Calculations on RhBaAsO6 [P312] with DFT-r2SCAN yield a TCW of -25 K. Calculations on Co2ZnCdF8 [Cmmm] with r2SCAN+U yield a TCW of -13 K. Calculations on TiSrRbF6 [Imma] with r2SCAN+U yield a TCW of 6.1 K. Calculations on RhMnCaAs2 [I-4m2] with DFT-r2SCAN yield a TCW of -616 K. Calculations on Gd2Si2O7 [P-1] with DFT-r2SCAN yield a TCW of -5.4 K. Calculations on ZnNiCoSc [F-43m] with DFT-r2SCAN yield a TCW of -250 K, a magnon band width of 258 meV and a minimum spin-wave velocity of 57 km s⁻¹. With r2SCAN+U, we obtain for SrWF5 [C2/c] a TCW of -5.4 K. Calculations on PdMnSr2O6 [R-3m] with r2SCAN+U yield a TCW of -20 K. With r2SCAN+U, we obtain for MnGeO4 [I41md] a TCW of -67 K. Calculations on ZnRuCoNb [F-43m] with DFT-r2SCAN (remark: The state that began with all its spins parallel has moments of quite other sizes, and lies 22 meV per spin above this order in r2SCAN, which is far less than in the model. So its spins don't follow the model, and none of these values can be relied on) yield a TCW of -338 K, a magnon band width of 139 meV and a maximum magnon velocity v_max of 67 km s⁻¹. Calculations on C14H12MnN2O4S [P-1] with r2SCAN+rVV10 yield a TCW of -62 K. Calculations on Pd5Ti6Sb [Cmmm] with DFT-r2SCAN yield a TCW of 280 K and a magnon band width of 517 meV. Calculations on 2H-copper(I) ferrite with r2SCAN+U yield a TCW of -52 K. With DFT-r2SCAN, we obtain for GdRuO4 [C2/c] a TCW of -55 K. With DFT-r2SCAN, we obtain for V11Ti2 [R-3m] a TCW of 292 K. With DFT-r2SCAN, we obtain for Re4Sr7O19 [C2/m] (remark: With all its spins parallel, the crystal lies 29 meV per spin above this order in r2SCAN, which is far more than in the model. So its spins don't follow the model, and none of these values can be relied on) a TCW of 357 K. With r2SCAN+U, we obtain for MnP2O8 [C2/c] a TCW of -15 K. Calculations on RbGdP4O12 [P21/c] with DFT-r2SCAN yield a TCW of -0.074 K. Calculations on Mo2FeCsO8 [P-3] with r2SCAN+U yield a TCW of -13 K. Calculations on V2ZnMgO6 [Cm] with r2SCAN+U yield a TCW of 27 K. With DFT-r2SCAN, we obtain for AuCuO2 [R-3m] a TCW of 165 K. With r2SCAN+U, we obtain for MnCoSeO6 [C2/c] a TCW of 61 K. Calculations on MnTl3NaCl6 [R-3c] with r2SCAN+U+rVV10 yield a TCW of -1.5 K. Calculations on SrNbB2O6 [P-1] with DFT-r2SCAN yield a TCW of 9.4 K. Calculations on PtCoVNb [Pmmm] with DFT-r2SCAN yield a TCW of -326 K. With DFT-r2SCAN, we obtain for Mo4Gd2O15 [P-1] a TCW of -0.96 K. With DFT-r2SCAN, we obtain for MnSc3C3 [Cmcm] a TCW of -48 K. Calculations on Mn3CdI8 [R-3m] with r2SCAN+U+rVV10 yield a TCW of 0.085 K. Calculations on NiLuRbS3 [P21/m] with r2SCAN+rVV10 yield a TCW of 39 K. With DFT-r2SCAN, we obtain for Co4ZnGa5 [P4/mmm] a TCW of 150 K. With r2SCAN+U+rVV10, we obtain for K3Mo2Cl9 (potassium nonachlorodimolybdate(III)) [P63/m] a TCW of -391 K. Calculations on Sr2AlRuO6 [R-3m] with DFT-r2SCAN yield a TCW of -511 K.